DFT results

With HSE06, we obtain for stannite Cu$_2$CdGeSe$_4$ a cell volume V (Z = 2) of 374.1 Å³.
Calculations on cubic NbNi$_4$Ag (space group No. 216) with r²SCAN yield a unit cell volume of 299.3 Å³ and a number of atoms in the cell of 24.
Calculations on trigonal Cd$_2$SbCl (space group No. 156) with PBEsol yield a unit cell volume (4 atoms) of 114.7 Å³ and a volume per atom of 28.69 Å³.
Calculations on trigonal GaAl$_5$NAs$_5$ (space group No. 156) with LDA yield a volume of the conventional unit cell of 244.4 Å³, a number of atoms in the cell of 12 and a volume per atom of 20.36 Å³.
Calculations on rock-salt YSb with PET-OMAD-S (machine-learned potential) yield a unit-cell volume of 228.6 Å³, a number of formula units Z of 4 and a volume per atom of 28.57 Å³.
Calculations on orthorhombic Cd$_4$TeSe$_3$ (space group No. 25) with r2SCAN+rVV10 yield a cell volume V of 238.9 Å³ and a number of formula units Z of 1.
With PBEsol, we obtain for cubic Ba$_2$ScFeO$_6$ (space group No. 225) (remark: not the ground state) a cell volume of 499.2 Å³ and a number of atoms in the cell of 40.
Calculations on beta-CrPO$_4$ with MACE-MPA-0 (machine-learned potential) (remark: not the ground state) yield a volume of the unit cell (Z = 4) of 259.6 Å³.